- CaCl₆CrK (P-31c, trigonal): r²SCAN+U+rVV10 energy above the convex hull 28 meV per atom, D_calc 2.29 g/cm^3
- Ba₂BiHgP (P2₁/m, monoclinic): r²SCAN+rVV10 energy above the convex hull 6 meV per atom, cohesive energy 3.23 eV per atom, D_calc 6.57 g/cm^3, formation energy with SOC -0.992 eV per atom